Computed values

With r2SCANh, we obtain for In12V3ReO28 in Imm2 (remark: the magnetic order is undecided) a net moment per formula unit of 2.00 μB.